triclinic Ag5 B2 F12 in P-1 / r2SCAN / elastic constant (C44) 12.1 GPa / elastic constant (C55) 10.2 GPa / elastic constant (C66) 11.5 GPa / elastic constant (C14) 2.1 GPa / elastic constant (C15) 1.5 GPa / elastic constant (C16) 7.0 GPa
rhombohedral Se2 Te1 in R-3m / r2SCAN+rVV10 / elastic constant (C11) 81.3 GPa / elastic constant (C12) 24.1 GPa / elastic constant (C13) 14.1 GPa / elastic constant (C33) 32.7 GPa / elastic constant (C44) 6.9 GPa / elastic constant (C14) -1.5 GPa
triclinic Ba1 Co1 La1 Nb1 O6 in P1 / r2SCAN+U / elastic constant (C11) 222 GPa / elastic constant (C12) 83.1 GPa / elastic constant (C13) 121 GPa / elastic constant (C22) 227 GPa / elastic constant (C23) 122 GPa / elastic constant (C33) 235 GPa
monoclinic I1 Na1 O6 Sr2 in P21/c / r2SCAN / elastic constant (C11) 149 GPa / elastic constant (C12) 58.8 GPa / elastic constant (C13) 56.9 GPa / elastic constant (C22) 110 GPa / elastic constant (C23) 42.9 GPa / elastic constant (C33) 158 GPa
tetragonal Mn5 Si3 in I4/mcm / r2SCAN / elastic constant (C11) 250 GPa / elastic constant (C12) 84.4 GPa / elastic constant (C13) 43.9 GPa / elastic constant (C33) 232 GPa / elastic constant (C44) 42.5 GPa / elastic constant (C66) 121 GPa
monoclinic Cu2 Mn1 Se3 Sn1 Te1 in Cm / r2SCAN+rVV10 / elastic constant (C11) 94.7 GPa / elastic constant (C12) 33.5 GPa / elastic constant (C13) 50.6 GPa / elastic constant (C22) 95.6 GPa / elastic constant (C23) 51.4 GPa / elastic constant (C33) 78.3 GPa
tetragonal Al2 Co2 Ir2 Mn1 Zr1 in P-4m2 / r2SCAN / elastic constant (C11) 334 GPa / elastic constant (C12) 91.3 GPa / elastic constant (C13) 155 GPa / elastic constant (C33) 284 GPa / elastic constant (C44) 125 GPa / elastic constant (C66) 67.6 GPa
triclinic Cs4 In2 S5 in P-1 / r2SCAN+rVV10 / elastic constant (C44) 8.6 GPa / elastic constant (C55) 6.6 GPa / elastic constant (C66) 9.0 GPa / elastic constant (C14) -2.2 GPa / elastic constant (C15) 5.3 GPa / elastic constant (C16) 0.9 GPa
tetragonal Mg1 Si1 Sr1 in P4/nmm / r2SCAN / elastic constant (C11) 101 GPa / elastic constant (C12) 11.8 GPa / elastic constant (C13) 28.6 GPa / elastic constant (C33) 71.0 GPa / elastic constant (C44) 34.6 GPa / elastic constant (C66) 38.8 GPa
rhombohedral Mg3 Zr2 in R-3m / r2SCAN / elastic constant (C11) 117 GPa / elastic constant (C12) 40.1 GPa / elastic constant (C13) 18.1 GPa / elastic constant (C33) 139 GPa / elastic constant (C44) 22.7 GPa / elastic constant (C14) -17.9 GPa
Y2Ag2Te3Se in Cm / r2SCAN+rVV10 and r2SCAN / elastic constant (C11) 99.1 GPa / elastic constant (C12) 17.0 GPa / elastic constant (C13) 37.7 GPa / elastic constant (C22) 93.3 GPa / elastic constant (C23) 42.7 GPa / elastic constant (C33) 68.6 GPa
orthorhombic ordered YGaGe0.5Si0.5 in Amm2 / r2SCAN / elastic constant (C11) 173 GPa / elastic constant (C12) 39.2 GPa / elastic constant (C13) 44.3 GPa / elastic constant (C22) 152 GPa / elastic constant (C23) 58.0 GPa / elastic constant (C33) 138 GPa
cubic Ru3 Y4 in I-43m / r2SCAN / elastic constant (C11) 183 GPa / elastic constant (C12) 57.0 GPa / elastic constant (C44) 31.1 GPa
hexagonal As1 Hf9 Mo4 in P63/mmc / r2SCAN / elastic constant (C11) 208 GPa / elastic constant (C12) 99.2 GPa / elastic constant (C13) 109 GPa / elastic constant (C33) 260 GPa / elastic constant (C44) 73.4 GPa
monoclinic Ag2 Ba2 Se2 Te1 in C2/m / r2SCAN+rVV10 / elastic constant (C11) 59.5 GPa / elastic constant (C12) 34.1 GPa / elastic constant (C13) 27.4 GPa / elastic constant (C22) 82.1 GPa / elastic constant (C23) 18.6 GPa / elastic constant (C33) 64.1 GPa
orthorhombic CH5FO4PSc in P212121 / r2SCAN+rVV10 / elastic constant (C11) 74.4 GPa / elastic constant (C12) -1.3 GPa / elastic constant (C13) -16.1 GPa / elastic constant (C22) 61.1 GPa / elastic constant (C23) 31.6 GPa / elastic constant (C33) 56.9 GPa
orthorhombic K2 Ni3 S4 in Fddd / r2SCAN / elastic constant (C44) 10.7 GPa / elastic constant (C55) 7.5 GPa / elastic constant (C66) 15.9 GPa
Bi6MgO4(AsO4)4 in P-1 / r2SCAN / elastic constant (C45) 11.8 GPa / elastic constant (C46) 1.5 GPa / elastic constant (C56) 8.2 GPa
C10H14Br2ClN in P-1 / r2SCAN+rVV10 / elastic constant (C24) 4.0 GPa / elastic constant (C25) 0.8 GPa / elastic constant (C26) 4.3 GPa / elastic constant (C34) 3.5 GPa / elastic constant (C35) 0.2 GPa / elastic constant (C36) -0.9 GPa
orthorhombic Ga1 Ni2 Y2 in Cmmm / r2SCAN / elastic constant (C11) 127 GPa / elastic constant (C12) 73.8 GPa / elastic constant (C13) 77.0 GPa / elastic constant (C22) 146 GPa / elastic constant (C23) 58.9 GPa / elastic constant (C33) 121 GPa
hexagonal ordered Hf2CTe0.5S0.5 in P-6m2 / r2SCAN / elastic constant (C11) 301 GPa / elastic constant (C12) 82.1 GPa / elastic constant (C13) 98.0 GPa / elastic constant (C33) 321 GPa / elastic constant (C44) 128 GPa
triclinic Ni1 P1 S4 in P-1 / r2SCAN+rVV10 / elastic constant (C45) -11.8 GPa / elastic constant (C46) -12.0 GPa / elastic constant (C56) 4.3 GPa
tetragonal Al1 Sb2 Ti5 in I4/mcm / r2SCAN / elastic constant (C11) 240 GPa / elastic constant (C12) 94.6 GPa / elastic constant (C13) 61.5 GPa / elastic constant (C33) 217 GPa / elastic constant (C44) 59.5 GPa / elastic constant (C66) 87.0 GPa
Ba2CaCu3F14 in C2/c / r2SCAN / elastic constant (C46) -0.6 GPa
triclinic As2 Ba1 Se6 Te2 in P-1 / r2SCAN+rVV10 / elastic constant (C11) 32.3 GPa / elastic constant (C12) 17.8 GPa / elastic constant (C13) 11.1 GPa / elastic constant (C22) 35.5 GPa / elastic constant (C23) 21.3 GPa / elastic constant (C33) 43.0 GPa
monoclinic Al1 Ca1 Zn11 in C2/m / r2SCAN / elastic constant (C46) -1.1 GPa
orthorhombic Ag1 Ga1 Y3 in Cmcm / r2SCAN / elastic constant (C11) 105 GPa / elastic constant (C12) 50.8 GPa / elastic constant (C13) 37.8 GPa / elastic constant (C22) 77.6 GPa / elastic constant (C23) 44.8 GPa / elastic constant (C33) 105 GPa
tetragonal Co1 La1 Ti1 in P4/nmm / r2SCAN / elastic constant (C11) 124 GPa / elastic constant (C12) 74.9 GPa / elastic constant (C13) 65.8 GPa / elastic constant (C33) 111 GPa / elastic constant (C44) 22.2 GPa / elastic constant (C66) 39.8 GPa
monoclinic Au2 Bi2 Sr3 in C2/m / r2SCAN+rVV10 / elastic constant (C11) 77.3 GPa / elastic constant (C12) 26.9 GPa / elastic constant (C13) 29.9 GPa / elastic constant (C22) 73.1 GPa / elastic constant (C23) 26.7 GPa / elastic constant (C33) 67.6 GPa
hexagonal Hg1 Pd1 Sm1 in P-62m / r2SCAN / elastic constant (C11) 133 GPa / elastic constant (C12) 81.9 GPa / elastic constant (C13) 77.4 GPa / elastic constant (C33) 107 GPa / elastic constant (C44) 33.2 GPa
monoclinic Al2 Ga4 La3 in C2/m / r2SCAN / elastic constant (C46) -2.8 GPa
orthorhombic Ge3 Ni5 in Cmmm / r2SCAN / elastic constant (C11) 241 GPa / elastic constant (C12) 158 GPa / elastic constant (C13) 149 GPa / elastic constant (C22) 223 GPa / elastic constant (C23) 133 GPa / elastic constant (C33) 297 GPa